Simulation summary

| formula | space group | theory | result |
|---|---|---|---|
| trigonal CoFeSi | P3̄m1 | r²SCAN | unit cell volume 63.96 Å³; number of atoms in the cell 6; volume per atom 10.66 Å³ |
| orthorhombic TiZrBa₂O₆ | Amm2 | GGA-PBE | unit cell volume (20 atoms) 289.7 Å³ |
| BaMg3Hg2 | C2/m | r²SCAN | unit cell volume 982.8 Å³; number of formula units Z 6 |
| geikielite (magnesium titanium trioxide) | - | r2SCAN+U | unit cell volume (hexagonal axes) 307.8 Å³; number of atoms in the cell 30 |
| LiSrNi | P-62m | r²SCAN | unit cell volume 203.6 Å³; number of formula units Z 3 |
| rhombohedral HgCd₄S₄Se | R3m | Stillinger-Weber (force field) | unit cell volume (hexagonal axes) 763.9 Å³; number of atoms in the cell 30 |
| monoclinic Ni₂Hf₃Ge₄ | C2/m | r²SCAN | unit cell volume (Z = 2) 289.2 Å³ |
| orthorhombic Ru₃Ti₂Si | Cmmm | r²SCAN | unit cell volume (24 atoms) 328.3 Å³ |
| tetragonal Zn₃AuIr₂ | P4/mmm | HSE | unit cell volume (Z = 1) 85.63 Å³ |
| cubic InAl₃P₄ | P4̄3m | SevenNet-0 (machine-learned potential) | unit cell volume 176.9 Å³; number of formula units Z 1; volume per atom 22.12 Å³ |
| monoclinic nickel diphosphide | - | MS2 | unit cell volume (12 atoms) 173.6 Å³ |
| monoclinic Mg₃CaH₄N₄ | P2 | HSE | unit cell volume 126.3 Å³; number of formula units Z 1; volume per atom 10.52 Å³ |
| tetragonal Na₈OS₃ | I4/mmm | SCAN | unit cell volume 484.6 Å³; number of atoms in the cell 24; volume per atom 20.19 Å³ |
| rock-salt zinc monoxide | - | LDA | unit cell volume 75.01 Å³; number of atoms in the cell 8 |
| orthorhombic WMnBr₅ | C222₁ | r2SCAN+U+rVV10 | unit cell volume (28 atoms) 820.4 Å³; volume per atom 29.30 Å³ |
| Zr2TiWSi4 | Pm | GGA-PBEsol | unit cell volume (Z = 1) 125.5 Å³ |